Simulation summary

- tin germanide SnGe₁₅ (Amm2), neutral Ge vacancy (V_Ge) (site 9 of 11), Sn-rich environment, 32 atoms per supercell: r2SCAN (remark: doubtful) formation energy E_f 2.72 eV
- wolframite-type magnesium wolframate, neutral O vacancy (V_O), Wyckoff site 4g, x = 0.28, y = 0.39, z = 0.06, oxygen-rich environment: r2SCAN formation energy E_f 5.58 eV
- Y₃NTe₃ (P2₁/c), neutral Y vacancy (V_Y), Wyckoff position 4e at (0.34, 0.09, 0.8), Y-rich limit: r2SCAN+rVV10 formation energy E_f 6.95 eV
- Au7AgIn6Sn2 (Pmm2), neutral In interstitial, 32-atom cell, from the pure elements: r2SCAN+SOC (remark: doubtful: it includes the strain energy of another functional's geometry) formation energy E_f 1.21 eV